Calculated properties

When silver rhodium telluride (AgRh2Te4) (Fd-3m) is calculated with r2SCAN+rVV10, the unit cell volume (Z = 8) is 1414 Å³ and the volume per atom is 25.25 Å³. When intermetallic Zr4CoPt (I422) is calculated with EAM (force field), the unit cell volume is 234.8 Å³ and the number of atoms in the cell is 12. When Ba2Ir (P63/mmc) is calculated with r2SCAN+rVV10, the unit cell volume is 253.4 Å³, the number of atoms in the cell is 6 and the volume per atom is 42.23 Å³. We ran DFT-r2SCAN on scandium iridium beryllium boride (Sc2Ir5BeB2) (P4/mbm) and found that its unit cell volume is 253.6 Å³, its number of formula units Z is 2 and its volume per atom is 12.68 Å³. When intermetallic KLiMg2Bi2 (P4/nmm) is calculated with HSEsol, the unit cell volume is 349.2 Å³, the number of formula units Z is 2 and the volume per atom is 29.10 Å³. We ran HSE06+D3 on SiSe2 (Ibam) and found that its unit cell volume (12 atoms) is 315.1 Å³ and its volume per atom is 26.26 Å³. When MoWCSi (P31m) is calculated with SevenNet-0 (machine-learned potential), the unit cell volume is 154.6 Å³, the number of formula units Z is 3 and the volume per atom is 12.88 Å³. When Ca3Sc2C7 (I4/mmm) is calculated with DFT-r2SCAN, the unit cell volume is 341.5 Å³ and the number of formula units Z is 2. When tungsten germanide (WGe2) (P6_222) is calculated with SevenNet-0 (machine-learned potential), the unit cell volume is 138.4 Å³ and the number of atoms in the cell is 9. We ran DFT-r2SCAN on scandium indium nitride (Sc2InN) (R-3m) and found that its unit cell volume (hexagonal axes) is 205.4 Å³, its number of atoms in the cell is 12 and its volume per atom is 17.12 Å³. We ran r2SCAN+rVV10 on 1T-NiTe2 (P-3m1) and found that its unit cell volume (3 atoms) is 67.86 Å³. When MnPSe3 (R-3) is calculated with r2SCAN0, the unit cell volume (hexagonal axes, 30 atoms) is 750.0 Å³. We ran DFT-PBEsol on Ti4Ni2Al5 (P2/m) and found that its unit cell volume is 166.5 Å³ and its number of atoms in the cell is 11. We ran r2SCAN+rVV10 on intermetallic Ta3NbW2Co2 (Pmm2) (remark: doubtful: a missing or small moment may come from starting with too little spin, or none) and found that its unit cell volume is 123.1 Å³ and its number of formula units Z is 1. When LuPtSn (P-62m) is calculated with DFT-r2SCAN, the unit cell volume is 187.8 Å³ and the number of atoms in the cell is 9. When intermetallic VAl (P4/mmm) is calculated with DFT-r2SCAN, the unit cell volume (2 atoms) is 29.50 Å³ and the volume per atom is 14.75 Å³. We ran r2SCANh+SOC on ordered PbSe0.5S0.5 (C2/m) and found that its unit cell volume is 444.0 Å³ and its number of atoms in the cell is 16. When intermetallic NbCr5 (Cmmm) is calculated with SevenNet-l3i5 (machine-learned potential), the unit cell volume is 154.1 Å³, the number of atoms in the cell is 12 and the volume per atom is 12.84 Å³. We ran DFT-r2SCAN on intermetallic Sr4Al5Zn (Amm2) and found that its unit cell volume is 589.9 Å³ and its number of formula units Z is 2. We ran DFT-r2SCAN on tantalum carbide (Ta2C) (I4/mcm) and found that its unit cell volume (12 atoms) is 155.1 Å³. When lithium iridium fluoride (LiIrF4) (P2_12_12) is calculated with r2SCAN+U, the unit cell volume (12 atoms) is 133.6 Å³. We ran EAM (force field) on MoPt2-type WPt2 and found that its unit cell volume (Z = 2) is 96.48 Å³. When sodium uranium tin sulfide (Na3USn2S6) (C2/m) is calculated with DFT-r2SCAN, the unit cell volume (24 atoms) is 567.1 Å³. We ran r2SCAN+rVV10 on Ca3Be2As2S2 (R-3m) and found that its unit cell volume (hexagonal axes) is 535.1 Å³ and its number of atoms in the cell is 27. When Ca4AgPSe2 (Cmmm) is calculated with DFT-r2SCAN, the unit cell volume is 429.9 Å³ and the number of formula units Z is 2. We ran DFT (LDA) on Sb2WO6 (Aea2) and found that its unit cell volume is 470.5 Å³ and its number of atoms in the cell is 36. When chalcopyrite AgInS2 is calculated with HSEsol, the unit cell volume (16 atoms) is 381.6 Å³ and the volume per atom is 23.85 Å³. We ran DFT-PBEsol on Zr6CuGa2 (P-62m) and found that its unit cell volume is 175.7 Å³ and its number of formula units Z is 1. We ran r2SCAN+D3(BJ) on Hf2TiSe6 (R-3) and found that its unit cell volume (hexagonal axes, 27 atoms) is 651.3 Å³. When intermetallic Y3Au2 (P4/mbm) is calculated with DFT-r2SCAN, the unit cell volume (Z = 2) is 252.7 Å³ and the volume per atom is 25.27 Å³. We ran DFT-r2SCAN on terbium nickel antimonide (TbNiSb2) (P4/nmm) and found that its unit cell volume (Z = 2) is 178.3 Å³ and its volume per atom is 22.29 Å³. We ran rev-vdW-DF2 on copper telluride (CuTe5) (C2/m) and found that its unit cell volume is 338.9 Å³ and its number of formula units Z is 2.